Compound; Symmetry; Method; Result
Mg4Ir7As6; Im-3m; r2SCAN; "mean Bader charge (Mg) 1.68 e; mean Bader charge (Ir) -0.76 e; mean Bader charge (As) -0.23 e"
C18H24O2; P-1; r²SCAN+rVV10; "mean Bader charge (C) 0.10 e; mean Bader charge (H) 0.02 e; mean Bader charge (O) -1.16 e"
MgMoB4; P6/mmm; r2SCAN; "mean Bader charge (Mg) 1.67 e; mean Bader charge (Mo) 1.09 e; mean Bader charge (B) -0.69 e"
C7H5N; C2/c; r²SCAN+rVV10; "mean Bader charge (C) 0.10 e; mean Bader charge (N) -1.30 e"
Bi2InS4; Pbam; r2SCAN; "mean Bader charge (Bi) 1.18 e; mean Bader charge (In) 1.40 e; mean Bader charge (S) -0.94 e"
CsRbCo2Cl6; C2/c; r²SCAN+U+rVV10; "mean Bader charge (Cs) 0.89 e; mean Bader charge (Rb) 0.87 e; mean Bader charge (Co) 1.21 e; mean Bader charge (Cl) -0.70 e"
Ni3Pd3Pt2; Immm; r2SCAN; "mean Bader charge (Ni) 0.35 e; mean Bader charge (Pd) -0.16 e; mean Bader charge (Pt) -0.28 e"
Sc4InC2S; P-6m2; r2SCAN; "mean Bader charge (Sc) 1.71 e; mean Bader charge (In) -1.04 e; mean Bader charge (C) -2.21 e; mean Bader charge (S) -1.38 e"
spinel CoFe2O4; Fd-3m; r²SCAN+U; "mean Bader charge (Co) 1.38 e; mean Bader charge (Fe) 1.91 e; mean Bader charge (O) -1.30 e"
HfTi2Al3; Cmmm; r2SCAN; "mean Bader charge (Hf) 0.53 e; mean Bader charge (Ti) 0.81 e; mean Bader charge (Al) -0.72 e"
Co2TeSeBr2; Pmm2; r²SCAN+rVV10; "mean Bader charge (Co) 0.53 e; mean Bader charge (Te) 0.11 e; mean Bader charge (Se) -0.34 e; mean Bader charge (Br) -0.41 e"
Na4SbI; I41/amd; r²SCAN+rVV10; "mean Bader charge (Na) 0.81 e; mean Bader charge (Sb) -2.25 e; mean Bader charge (I) -0.98 e"